First-principles data

Within DFT (r2SCAN), Sr2TaTcO6 [Fm-3m] is found to have an energy width ΔE of the transparent range above the lowest plasmon resonance of 1.80 eV, a width of the photon-energy range with indefinite permittivity of 0.00 eV, a CIELAB chroma of 6, a CIE 1976 lightness (L*) of 41, a redness (a*) of -1 and a CIE b* of -6. strontium subnitride [R-3m] was studied in DFT (r2SCAN), where its energy width ΔE of the transparent range above the lowest plasmon resonance equals 0.29 eV, its width of the photon-energy range with indefinite permittivity equals 0.84 eV, its CIELAB chroma equals 9, its CIE 1976 lightness (L*) equals 53, its redness (a*) equals 2 and its CIE b* equals -9. Within DFT (r2SCAN), Mg3Pd3InSb2 [P3m1] is found to have an energy width ΔE of the transparent range above the lowest plasmon resonance of 0.00 eV, a width of the photon-energy range with indefinite permittivity of 0.00 eV, a CIELAB chroma of 48, a CIE 1976 lightness (L*) of 81, a redness (a*) of 6 and a CIE b* of 48. TlBa2TeO6 [R-3] was studied in DFT (r2SCAN), where its energy width ΔE of the transparent range above the lowest plasmon resonance equals 0.76 eV, its width of the photon-energy range with indefinite permittivity equals 0.00 eV, its CIELAB chroma equals 11, its CIE 1976 lightness (L*) equals 48, its redness (a*) equals -2 and its CIE b* equals 10.